Calculated properties

At the DFT-r2SCAN level, ordered Ta0.5Nb0.5W in Pmmm, No. 47 (under biaxial strain of -1.5% in the (001) plane) shows a longest center-to-vertex distance in the W coordination polyhedron of 2.821 angstrom and an out-of-plane strain ε⊥ for the (001) orientation of 1.753 %.